Simulation summary

## cubic ScTiNi4 (F-43m, no. 216)
DFT (r2SCAN) results
Sc 3d partial density of states at the Fermi level per eV per Sc atom: 0.59
Ti 3d partial density of states at the Fermi level per eV per Ti atom: 1.04
Ni 3d partial density of states at the Fermi level per eV per Ni atom: 0.58

## orthorhombic Ta2NbAu (Cmmm, no. 65)
DFT (r2SCAN) results
Ta 5d partial density of states at the Fermi level per eV per Ta atom: 0.76
Nb 4d partial density of states at the Fermi level per eV per Nb atom: 0.69
Au 5d partial density of states at the Fermi level per eV per Au atom: 0.11

## tetragonal La2ScMgO (P4/mmm, no. 123)
DFT (r2SCAN) results
La 5d partial density of states at the Fermi level per eV per La atom: 1.40
La 4f partial density of states at the Fermi level per eV per La atom: 0.16
Sc 3d partial density of states at the Fermi level per eV per Sc atom: 1.26
O 2p partial density of states at the Fermi level per eV per O atom: 0.019

## orthorhombic Ba2AlBiSb (Pmmn, no. 59)
r²SCAN+rVV10 results
Ba 5d partial density of states at the Fermi level per eV per Ba atom: 0.30
Al 3p partial density of states at the Fermi level per eV per Al atom: 0.45
Bi 6s partial density of states at the Fermi level per eV per Bi atom: 0.030
Bi 6p partial density of states at the Fermi level per eV per Bi atom: 0.17
Sb 5s partial density of states at the Fermi level per eV per Sb atom: 0.002
Sb 5p partial density of states at the Fermi level per eV per Sb atom: 0.090

## tetragonal SrNiRhSi2 (I-4m2, no. 119)
DFT (r2SCAN) results
Sr 4d partial density of states at the Fermi level per eV per Sr atom: 0.41
Ni 3d partial density of states at the Fermi level per eV per Ni atom: 0.92
Rh 4d partial density of states at the Fermi level per eV per Rh atom: 0.75
Si 3p partial density of states at the Fermi level per eV per Si atom: 0.43

## cubic Ni2P (Fm-3m, no. 225)
DFT (r2SCAN) results
Ni 3d partial density of states at the Fermi level per eV per Ni atom: 0.81
P 3p partial density of states at the Fermi level per eV per P atom: 0.47

## monoclinic Ba2Zn2Al (C2/m, no. 12)
DFT (r2SCAN) results
Ba 5d partial density of states at the Fermi level per eV per Ba atom: 1.05
Zn 3d partial density of states at the Fermi level per eV per Zn atom: 0.011
Al 3p partial density of states at the Fermi level per eV per Al atom: 0.95

## Sr2RhAuAl4 (Amm2)
DFT (r2SCAN) results
Sr 4d partial density of states at the Fermi level per eV per Sr atom: 0.47
Rh 4d partial density of states at the Fermi level per eV per Rh atom: 0.35
Au 5d partial density of states at the Fermi level per eV per Au atom: 0.068
Al 3p partial density of states at the Fermi level per eV per Al atom: 0.42

## orthorhombic Hf7Co2As2 (Imm2, no. 44)
DFT (r2SCAN) results
Hf 5d partial density of states at the Fermi level per eV per Hf atom: 0.76
Co 3d partial density of states at the Fermi level per eV per Co atom: 0.65
As 4s partial density of states at the Fermi level per eV per As atom: 0.013
As 4p partial density of states at the Fermi level per eV per As atom: 0.076

## monoclinic Cu2AgZn6 (C2/m, no. 12)
DFT (r2SCAN) results
Cu 3d partial density of states at the Fermi level per eV per Cu atom: 0.045
Ag 4d partial density of states at the Fermi level per eV per Ag atom: 0.029
Zn 3d partial density of states at the Fermi level per eV per Zn atom: 0.004

## orthorhombic TmAsS (Pnma, no. 62)
DFT (r2SCAN) results
Tm 5d partial density of states at the Fermi level per eV per Tm atom: 0.003
As 4s partial density of states at the Fermi level per eV per As atom: 0.003
As 4p partial density of states at the Fermi level per eV per As atom: 0.020
S 3p partial density of states at the Fermi level per eV per S atom: 0.001

## NiHf3S6 (R-3)
DFT (r2SCAN) results
Ni 3d partial density of states at the Fermi level per eV per Ni atom: 1.09
Hf 5d partial density of states at the Fermi level per eV per Hf atom: 0.39
S 3p partial density of states at the Fermi level per eV per S atom: 0.080

## tetragonal IrPd3 (I4/mmm, no. 139)
DFT (r2SCAN) results
Ir 5d partial density of states at the Fermi level per eV per Ir atom: 2.57
Pd 4d partial density of states at the Fermi level per eV per Pd atom: 1.02

## tetragonal YPS (P4/nmm, no. 129)
DFT (r2SCAN) results
Y 4d partial density of states at the Fermi level per eV per Y atom: 0.019
P 3p partial density of states at the Fermi level per eV per P atom: 0.15
S 3p partial density of states at the Fermi level per eV per S atom: 0.013

## orthorhombic Sr5LaZn6 (Cmmm, no. 65)
DFT (r2SCAN) results
Sr 4d partial density of states at the Fermi level per eV per Sr atom: 0.69
La 5d partial density of states at the Fermi level per eV per La atom: 1.12
La 4f partial density of states at the Fermi level per eV per La atom: 0.17
Zn 3d partial density of states at the Fermi level per eV per Zn atom: 0.006

## monoclinic Tl2InPaTe4 (P2/m, no. 10)
r²SCAN+rVV10 results
Te 5s partial density of states at the Fermi level per eV per Te atom: 0.009
Te 5p partial density of states at the Fermi level per eV per Te atom: 0.16

## tetragonal Sc2NiPt9 (P4/mmm, no. 123)
DFT (r2SCAN) results
Sc 3d partial density of states at the Fermi level per eV per Sc atom: 0.25
Ni 3d partial density of states at the Fermi level per eV per Ni atom: 0.99
Pt 5d partial density of states at the Fermi level per eV per Pt atom: 0.82

## tetragonal AlAm3O5 (I4/mcm, no. 140)
DFT (r2SCAN) results
Al 3p partial density of states at the Fermi level per eV per Al atom: 0.003
Am 6d partial density of states at the Fermi level per eV per Am atom: 0.023
Am 5f partial density of states at the Fermi level per eV per Am atom: 1.73
O 2p partial density of states at the Fermi level per eV per O atom: 0.087

## ZrZn3 (Pmmn)
DFT (r2SCAN) results
Zr 4d partial density of states at the Fermi level per eV per Zr atom: 1.52
Zn 3d partial density of states at the Fermi level per eV per Zn atom: 0.017

## orthorhombic Ti3NiPt2 (Cmmm, no. 65)
DFT (r2SCAN) results
Ti 3d partial density of states at the Fermi level per eV per Ti atom: 0.87
Ni 3d partial density of states at the Fermi level per eV per Ni atom: 0.55
Pt 5d partial density of states at the Fermi level per eV per Pt atom: 0.22

## trigonal LaMgAg2Al2 (P-3m1, no. 164)
DFT (r2SCAN) results
La 5d partial density of states at the Fermi level per eV per La atom: 1.50
La 4f partial density of states at the Fermi level per eV per La atom: 0.076
Ag 4d partial density of states at the Fermi level per eV per Ag atom: 0.076
Al 3p partial density of states at the Fermi level per eV per Al atom: 0.64

## Gd2FeCo2 (Immm)
DFT (r2SCAN) results
Gd 5d partial density of states at the Fermi level per eV per Gd atom: 0.47
Gd 4f partial density of states at the Fermi level per eV per Gd atom: 0.014
Fe 3d partial density of states at the Fermi level per eV per Fe atom: 0.63
Co 3d partial density of states at the Fermi level per eV per Co atom: 0.60

## ScZr5 (P-62m)
DFT (r2SCAN) results
Sc 3d partial density of states at the Fermi level per eV per Sc atom: 0.41
Zr 4d partial density of states at the Fermi level per eV per Zr atom: 0.59

## orthorhombic Sr2Zn3 (Cmce, no. 64)
DFT (r2SCAN) results
Sr 4d partial density of states at the Fermi level per eV per Sr atom: 0.73
Zn 3d partial density of states at the Fermi level per eV per Zn atom: 0.006

## tetragonal RhPdPt6 (P4/mmm, no. 123)
DFT (r2SCAN) results
Rh 4d partial density of states at the Fermi level per eV per Rh atom: 1.35
Pd 4d partial density of states at the Fermi level per eV per Pd atom: 0.93
Pt 5d partial density of states at the Fermi level per eV per Pt atom: 1.09

## cubic Ra2CaRuO6 (Fm-3m, no. 225)
DFT (r2SCAN) results
Ra 6d partial density of states at the Fermi level per eV per Ra atom: 0.099
Ca 3d partial density of states at the Fermi level per eV per Ca atom: 0.059
Ru 4d partial density of states at the Fermi level per eV per Ru atom: 2.06
O 2p partial density of states at the Fermi level per eV per O atom: 0.47

## hexagonal HoNiP (P63/mmc, no. 194)
DFT (r2SCAN) results
Ho 5d partial density of states at the Fermi level per eV per Ho atom: 0.63
Ni 3d partial density of states at the Fermi level per eV per Ni atom: 0.35
P 3p partial density of states at the Fermi level per eV per P atom: 0.17

## Ca5(O2)(PO4)3 (P63/m)
DFT (r2SCAN) results
Ca 3d partial density of states at the Fermi level per eV per Ca atom: 0.011
P 3p partial density of states at the Fermi level per eV per P atom: 0.00
O 2p partial density of states at the Fermi level per eV per O atom: 0.075

## orthorhombic Cs2CoFeS4 (Fddd, no. 70)
r²SCAN+rVV10 results
Co 3d partial density of states at the Fermi level per eV per Co atom: 1.59
Fe 3d partial density of states at the Fermi level per eV per Fe atom: 0.074
S 3p partial density of states at the Fermi level per eV per S atom: 0.22

## V2Pd3Au2 (P-1)
DFT (r2SCAN) results
V 3d partial density of states at the Fermi level per eV per V atom: 1.30
Pd 4d partial density of states at the Fermi level per eV per Pd atom: 0.37
Au 5d partial density of states at the Fermi level per eV per Au atom: 0.12

## BaSrGe3 (Cmmm)
DFT (r2SCAN) results
Ba 5d partial density of states at the Fermi level per eV per Ba atom: 0.19
Sr 4d partial density of states at the Fermi level per eV per Sr atom: 0.091
Ge 4s partial density of states at the Fermi level per eV per Ge atom: 0.028
Ge 4p partial density of states at the Fermi level per eV per Ge atom: 0.24

## tetragonal CrMn2ZnN (P4/mmm, no. 123)
DFT (r2SCAN) results
Cr 3d partial density of states at the Fermi level per eV per Cr atom: 0.32
Mn 3d partial density of states at the Fermi level per eV per Mn atom: 0.21
Zn 3d partial density of states at the Fermi level per eV per Zn atom: 0.009
N 2p partial density of states at the Fermi level per eV per N atom: 0.034